| formula | space group | system | theory | lattice thermal conductivity κL of an individual 100 nm crystallite along the a axis [W/m·K] | intragranular κ_lat along the b axis (grain size 100 nm) [W/m·K] | lattice thermal conductivity κL of an individual 100 nm crystallite along the c axis [W/m·K] |
|---|---|---|---|---|---|---|
| Mg3PtO8B2 | No. 12 | 300 K | DFT (r2SCAN) | 4.6 | 26 | 12 |